r2SCAN meta-GGA gives Cs<sub>2</sub>SiOTe<sub>2</sub> [P2<sub>1</sub>/m, monoclinic] a net magnetic moment of 0.00 μB per formula unit. r2SCAN meta-GGA gives K2HgO2 [I4/mmm] a total spin moment of 0.00 μB/formula unit. r2SCAN meta-GGA gives CsBaBiTeO<sub>6</sub> [F-43m, cubic] a total magnetic moment of 0.00 μB/formula unit. r²SCAN+rVV10 gives CsKMg<sub>2</sub>F<sub>6</sub> [Fm-3m, cubic] a magnetic moment per formula unit of 0.00 μB. DFT (PBEsol) predicts that Sc<sub>5</sub>MgOs<sub>4</sub> [P4/m, tetragonal] has a total magnetic moment of 0.00 μB per formula unit. vdW-DF-cx gives HfCrSi<sub>2</sub>C<sub>4</sub> [P3m1, trigonal] (remark: another spin order may be lower) a total magnetic moment per formula unit of 2.01 μB. DFT (PBE) predicts that LaAgV2O6 [P4/mmm] (remark: another spin order may be lower) has a magnetic moment per formula unit of 1.95 μB. HISS gives Mn<sub>2</sub>Al<sub>5</sub>Ga [Cmmm, orthorhombic] (remark: another spin order may be lower) a magnetic moment per formula unit of 7.36 μB. HSE06 hybrid DFT gives Ga<sub>4</sub>GeC<sub>4</sub> [P6<sub>3</sub>mc, hexagonal] a magnetic moment per formula unit of 0.00 μB. r2SCAN meta-GGA predicts that Mg<sub>15</sub>ZnS<sub>16</sub> [Im-3m, cubic] has a magnetic moment per formula unit of 0.00 μB. r²SCAN+rVV10 gives Ta<sub>17</sub>Se<sub>3</sub>S<sub>4</sub> [C2/m, monoclinic] a total spin moment of 0.00 μB/formula unit. WC gives Zr<sub>2</sub>VAl<sub>3</sub> [R-3m, rhombohedral] a magnetic moment per formula unit of 0.20 μB. r2SCAN meta-GGA gives NiPdTe2 [R3m] a magnetic moment per formula unit of 0.00 μB. r²SCAN+U gives Ba3Fe2O6 [P21/c] a magnetic moment of 0.00 μB per formula unit. r2SCAN meta-GGA gives CuHfVO<sub>5</sub> [P-3m1, trigonal] a magnetic moment of 0.00 μB/formula unit. r²SCAN0 predicts that SrSnF<sub>6</sub> [Fm-3m, cubic] has a magnetic moment per formula unit of 0.00 μB. r²SCAN+U+rVV10 gives Ni<sub>6</sub>O<sub>5</sub>F<sub>2</sub> [R-3m, rhombohedral] a total magnetic moment of 0.00 μB per formula unit. r2SCAN meta-GGA predicts that Cu<sub>2</sub>Fe<sub>2</sub>Co<sub>2</sub>Sn<sub>3</sub>Ge [Pmm2, orthorhombic] (remark: another spin order may be lower) has a total magnetic moment per formula unit of 4.44 μB. r²SCAN+rVV10 predicts that FrKS<sub>3</sub> [Cmc2<sub>1</sub>, orthorhombic] has a net moment per formula unit of 0.00 μB. r2SCAN meta-GGA gives Cs<sub>4</sub>Pb<sub>2</sub>CoMnF<sub>12</sub> [C2, monoclinic] a magnetic moment per formula unit of 0.00 μB. r2SCAN meta-GGA gives Y<sub>5</sub>Sb<sub>4</sub>S [I4/m, tetragonal] a total magnetic moment of 0.00 μB/formula unit. r2SCAN meta-GGA gives YZr<sub>2</sub>Pt<sub>2</sub>AuSb<sub>4</sub> [Cc, monoclinic] a total magnetic moment of 0.00 μB per formula unit. r2SCAN meta-GGA predicts that SnGeO<sub>4</sub> [P-42<sub>1</sub>m, tetragonal] has a total magnetic moment of 0.00 μB/formula unit. r²SCAN+U gives CrTi<sub>2</sub>V<sub>3</sub>(PO<sub>4</sub>)<sub>6</sub> [P1, triclinic] a total magnetic moment of 1.00 μB per formula unit. BEEF-vdW predicts that W<sub>4</sub>Mo<sub>4</sub>CoNi [P1, triclinic] (remark: another spin order may be lower) has a magnetic moment per formula unit of 1.81 μB. DFT (PBEsol) predicts that WMnFeZn [F-43m, cubic] (remark: another spin order may be lower) has a total spin moment of 0.85 μB per formula unit. DFT (PBEsol) gives Cu2WO4 [Fd-3m] a total spin moment of 0.00 μB per formula unit. HSE06 hybrid DFT predicts that BaThP<sub>2</sub> [R-3m, rhombohedral] has a magnetic moment of 0.00 μB per formula unit. DFT (PBE) gives Cs<sub>4</sub>Fe<sub>4</sub>O<sub>7</sub>Cl<sub>2</sub> [P-3, trigonal] a net moment of 0.00 μB/formula unit. r²SCAN+U gives KFe<sub>2</sub>O<sub>4</sub> [I-4, tetragonal] a magnetic moment of 1.00 μB per formula unit. r2SCAN meta-GGA gives YBeO<sub>2</sub>F [Pnma, orthorhombic] a net moment of 0.00 μB/formula unit. BLYP gives FeSeO<sub>4</sub> [Cmcm, orthorhombic] (remark: not the ground state) a total spin moment per formula unit of 2.05 μB.